{"compound": "W-Ni-Rh compound WNi3Rh4", "space_group": "Pmma", "method": "DFT (r2SCAN)", "average QTAIM charge of W [e]": 1.06, "average QTAIM charge of Ni [e]": 0.12, "average QTAIM charge of Rh [e]": -0.35}
{"compound": "La2C2Bi", "space_group": "C2/c", "method": "DFT (r2SCAN)", "average QTAIM charge of La [e]": 1.68, "average QTAIM charge of C [e]": -0.92, "average QTAIM charge of Bi [e]": -1.52}
{"compound": "Heusler ErPd2In", "method": "DFT (r2SCAN)", "average QTAIM charge of Er [e]": 1.65, "average QTAIM charge of Pd [e]": -0.95, "average QTAIM charge of In [e]": 0.25}
{"compound": "SrTcO3", "space_group": "Imma", "method": "DFT (r2SCAN)", "average QTAIM charge of Sr [e]": 1.63, "average QTAIM charge of Tc [e]": 2.10, "average QTAIM charge of O [e]": -1.24}
{"compound": "RhSeF", "space_group": "C2/m", "method": "r²SCAN+rVV10", "average QTAIM charge of Rh [e]": 0.65, "average QTAIM charge of Se [e]": 0.06, "average QTAIM charge of F [e]": -0.71}
{"compound": "TaNiRhPd", "space_group": "Pmmm", "method": "DFT (r2SCAN)", "average QTAIM charge of Ta [e]": 1.52, "average QTAIM charge of Ni [e]": -0.19, "average QTAIM charge of Rh [e]": -0.70, "average QTAIM charge of Pd [e]": -0.63}
{"compound": "Cu-Zn-In compound CuZnIn2", "space_group": "Amm2", "method": "DFT (r2SCAN)", "average QTAIM charge of Cu [e]": -0.36, "average QTAIM charge of Zn [e]": -0.17, "average QTAIM charge of In [e]": 0.26}
{"compound": "SrEu(CN2)I2", "space_group": "Cm", "method": "DFT (r2SCAN)", "average QTAIM charge of Sr [e]": 1.59, "average QTAIM charge of Eu [e]": 1.55, "average QTAIM charge of C [e]": 1.70, "average QTAIM charge of N [e]": -1.66, "average QTAIM charge of I [e]": -0.76}
{"compound": "Cu3Co3Te2O12", "space_group": "I213", "method": "r²SCAN+U", "average QTAIM charge of Cu [e]": 1.27, "average QTAIM charge of Co [e]": 1.43, "average QTAIM charge of Te [e]": 3.39, "average QTAIM charge of O [e]": -1.24}
{"compound": "iridium palladium boride IrPd3B2", "space_group": "C2/m", "method": "DFT (r2SCAN)", "average QTAIM charge of Ir [e]": -0.44, "average QTAIM charge of Pd [e]": -0.06, "average QTAIM charge of B [e]": 0.31}
{"compound": "Hf-Tc-Ru compound Hf2TcRu", "space_group": "Fm-3m", "method": "DFT (r2SCAN)", "average QTAIM charge of Hf [e]": 1.46, "average QTAIM charge of Tc [e]": -1.32, "average QTAIM charge of Ru [e]": -1.61}
{"compound": "calcium platinum silicide Ca2Pt6Si3", "space_group": "P-62m", "method": "DFT (r2SCAN)", "average QTAIM charge of Ca [e]": 1.44, "average QTAIM charge of Pt [e]": -1.12, "average QTAIM charge of Si [e]": 1.28}